Simulation summary

B2 ScAl (Pm-3m) / HSE06 / unit cell volume (2 atoms): 38.14 Å³
NaMnZnSb2 (P3m1) / r2SCAN / unit cell volume (Z = 1): 129.7 Å³ / volume per atom: 25.94 Å³
bcc W / spline MEAM (force field) / unit cell volume: 32.41 Å³ / number of atoms in the cell: 2
LiNa₂N₃O₆ (Imm2) / SevenNet-l3i5 (machine-learned potential) / unit cell volume: 306.6 Å³ / number of atoms in the cell: 24 / volume per atom: 12.78 Å³
GaVZr₄Sb₂ (I4/mcm) / PBE / unit cell volume (32 atoms): 645.8 Å³
rock-salt ZrN (Fm-3m) / PBE / unit cell volume: 96.38 Å³ / number of formula units Z: 4
MgCd2Zn2HgO6 (Cm) / PBEsol / unit cell volume: 337.3 Å³ / number of formula units Z: 2 / volume per atom: 14.05 Å³
In₂NCl (Pmn2₁) / LDA / unit cell volume: 166.0 Å³ / number of formula units Z: 2
KTe (P-62m) / PET-OMat-S (machine-learned potential) / unit cell volume: 529.9 Å³ / number of atoms in the cell: 12
CdCu₂SiS₂Te₂ (Fmm2) / PBEsol / unit cell volume (Z = 4): 725.8 Å³
GaIr₃Np₂ (P6₃/mmc) / r2SCAN / unit cell volume (12 atoms): 215.0 Å³
AuI (P4₂/ncm) / PET-OMAD-S+D3(BJ) (machine-learned potential) / unit cell volume (Z = 4): 222.6 Å³
B1 HfN / r2SCAN / unit cell volume: 91.82 Å³ / number of atoms in the cell: 8
LaCa₂CP (P4mm) / LAK / unit cell volume (Z = 1): 131.0 Å³
NbZrCN (P4/mmm) / MS2 / unit cell volume: 47.08 Å³ / number of atoms in the cell: 4
Sn₂TeO₇ (C222₁) / r2SCAN / unit cell volume: 467.2 Å³ / number of atoms in the cell: 40 / volume per atom: 11.68 Å³